## PuCa2SrSe4 (P2/m)
r2SCAN+rVV10 results
resistivity times mean free path along worst axis: 92.0 ×10⁻¹⁶ Ω m²
spin polarisation of current: 52 %

## Cu2KF8 (I422)
r2SCAN meta-GGA results
resistivity times mean free path along worst axis: 659 ×10⁻¹⁶ Ω m²
spin polarisation of current: -100 %

## Bi3CmRu4O14 (R-3m)
r2SCAN meta-GGA results
resistivity times mean free path along worst axis: 48.8 ×10⁻¹⁶ Ω m²
spin polarisation of current: 12 %

## Sn5Ga2Au4 (C2/m)
r2SCAN meta-GGA results
resistivity times mean free path along worst axis: 12.4 ×10⁻¹⁶ Ω m²

## PtY6As2Te3 (C2/m)
r2SCAN+rVV10 results
resistivity times mean free path along worst axis: 48.0 ×10⁻¹⁶ Ω m²

## Pd2Sc7TeSe (Imm2)
r2SCAN meta-GGA results
resistivity times mean free path along worst axis: 125 ×10⁻¹⁶ Ω m²

## Pd2In2Bi (P4/mbm)
r2SCAN meta-GGA results
resistivity times mean free path along worst axis: 14.4 ×10⁻¹⁶ Ω m²

## CaNiIr2Ga4 (R-3m)
r2SCAN meta-GGA results
resistivity times mean free path along worst axis: 34.5 ×10⁻¹⁶ Ω m²

## Hf2Ni2Be15 (R-3m)
r2SCAN meta-GGA results
resistivity times mean free path along worst axis: 19.5 ×10⁻¹⁶ Ω m²

## Ru2Y3Ca (P4/mmm)
r2SCAN meta-GGA results
resistivity times mean free path along worst axis: 22.8 ×10⁻¹⁶ Ω m²

## Ga3Ag2Mg3 (Cmcm)
r2SCAN meta-GGA results
resistivity times mean free path along worst axis: 16.1 ×10⁻¹⁶ Ω m²

## Bi2RuY6 (P-62m)
r2SCAN+rVV10 results
resistivity times mean free path along worst axis: 53.4 ×10⁻¹⁶ Ω m²
spin polarisation of current: 19 %

## ZnCoFe2 (P4/mmm)
r2SCAN meta-GGA results
resistivity times mean free path along worst axis: 15.8 ×10⁻¹⁶ Ω m²
spin polarisation of current: 27 %

## Au3Yb5 (I4/mcm)
r2SCAN meta-GGA results
resistivity times mean free path along worst axis: 30.8 ×10⁻¹⁶ Ω m²

## CoNbB2 (Pnma)
r2SCAN meta-GGA results
resistivity times mean free path along worst axis: 30.4 ×10⁻¹⁶ Ω m²

## InHo2 (P63/mmc)
r2SCAN meta-GGA results
resistivity times mean free path along worst axis: 24.2 ×10⁻¹⁶ Ω m²
spin polarisation of current: 32 %